Computed values

[r2SCAN] YCo3P2 (Pmmn): DOS at the Fermi level = 0.45 per eV per atom
[r2SCAN] ScRhIrIn (F-43m): DOS at the Fermi level = 0.21 per eV per atom
[r2SCAN] Ag3Zn2Al3 (#2): DOS at the Fermi level = 0.25 per eV per atom
[r2SCAN] La3Mg3Co2 (#12): DOS at the Fermi level = 0.68 per eV per atom
[r2SCAN] Sc5BS4 (#87): DOS at the Fermi level = 0.31 per eV per atom
[r2SCAN] Hf5Rh3 (#123): DOS at the Fermi level = 0.66 per eV per atom
[r2SCAN] BaPt5Ga3 (#63): DOS at the Fermi level = 0.33 per eV per atom
[r2SCAN] FeNi2Pt3 (#65): DOS at the Fermi level = 0.74 per eV per atom
[r2SCAN+rVV10] La8P3SeS4 (#166): DOS at the Fermi level = 0.34 per eV per atom
[r2SCAN+rVV10] SrRhSb (P21/c): DOS at the Fermi level = 0.25 per eV per atom
[r2SCAN] Ca2Ni6SiP (#166): DOS at the Fermi level = 0.46 per eV per atom
[r2SCAN] SrMg5In7 (#44): DOS at the Fermi level = 0.35 per eV per atom
[r2SCAN] PdTeSe (Pmn21): DOS at the Fermi level = 0.44 per eV per atom
[r2SCAN] ordered In0.875Ga0.125 (#225): DOS at the Fermi level = 0.49 per eV per atom
[r2SCAN] CaScPt2Al (#119): DOS at the Fermi level = 0.48 per eV per atom
[r2SCAN] Sc2Co5P3 (#36): DOS at the Fermi level = 0.44 per eV per atom
[r2SCAN] Fe14CoNi (#65): DOS at the Fermi level = 0.52 per eV per atom
[r2SCAN+rVV10] BaAg8Se6 (#148): DOS at the Fermi level = 0.72 per eV per atom
[r2SCAN] NbRh2Pt6 (#136): DOS at the Fermi level = 0.96 per eV per atom
[r2SCAN] Tb4FeGa6Ge6 (#229): DOS at the Fermi level = 0.32 per eV per atom
[r2SCAN] HfZr2Sn (#123): DOS at the Fermi level = 0.89 per eV per atom
[r2SCAN] Ni4PdPt3 (#123): DOS at the Fermi level = 0.89 per eV per atom
[r2SCAN] Ti5Co6In (#65): DOS at the Fermi level = 0.36 per eV per atom
[r2SCAN] Mg5Ga (#65): DOS at the Fermi level = 0.38 per eV per atom